SrGaScS4 [P4/nbm], on the lattice of SrGaAlS4; r²SCAN; static dielectric constant: 9.8
lithium magnesium phosphide LiMgP [F-43m, no. 216], in the LiMgAs lattice; SCAN0; calculated direct band gap: 3.795 eV
Ag2SnTeSe2 (110) [Cmc21, no. 36], outermost layer AgSnTeSe, subsurface Ag; r2SCAN+rVV10; mean tensile surface stress (τ11 + τ22)/2: 0.5 N/m
MAX-phase V2GaC, substitutional Si impurity at the Ga site (Si_Ga), 1 of 8 replaced; r²SCAN; electronic density of states near the Fermi level (within about 0.4 eV): 0.560 states/eV per atom
cadmium cobalt oxide CdCoO2 [P4/mmm, no. 123]; MACE-MPA-0 (machine-learned potential) (remark: without LO-TO splitting); maximum zone-center phonon frequency (no LO-TO splitting): 441 cm^-1
Sc2AsTe [R-3m]; r²SCAN; D_calc: 5.29 g/cc; formation energy with respect to competing phases: 38 meV per atom; E_coh per atom: 4.80 eV atom⁻¹; density of states at the Fermi level: 0.47 per eV per atom
MgAu2SiSe4 [I-42m, no. 121]; HSE06; D_calc: 6.372 g/cc; mean nearest-neighbour distance: 2.415 Å; length of lattice vector a: 5.835 Å; c: 11.67 Å; average distance from the Au site to its 4 nearest neighbors: 2.607 Å
magnesium niobium oxide Mg2Nb2O7 [P-1, no. 2]; r²SCAN; strongest IR peak position: 658 cm^-1; integrated IR intensity (strongest peak): 1778 km/mol; sum of IR intensities: 11693 km/mol; highest polar LO phonon frequency: 942 cm^-1
intermetallic YbPdGa [Pnma, no. 62]; r²SCAN; Im ε_inter at ħω = 3 eV: 8.7; Im ε_inter at ħω = 5 eV: 5.0
potassium lead oxide K6Pb2O5 [P-1, no. 2]; r²SCAN; formation energy per atom: -1.39 eV atom⁻¹
iron gallium boride FeGaB [I41/amd, no. 141]; r²SCAN; magnetic moment: 0.00 μB per atom
strontium palladium iridium oxide SrPdIrO6 [P-31c, no. 163], for T = 300 K; r²SCAN; cubic-to-harmonic force ratio in percent at classical thermal displacements: 14; percentage contribution of four-phonon processes to the scattering of heat-carrying phonons: 5; Wigner coherence term as a percentage of total κL: 3